Calculated properties

According to AM05, Co2Pd (P-6m2) (remark: another spin order may be lower) has a net moment of 3.84 μB per formula unit.